Computed values

At the r2SCAN+rVV10 level, RbH2I3O9 (P1, #1) shows a self-trapped hole (STH) level above E_v of 2.06 eV and an E_ST (hole) of 0.631 eV.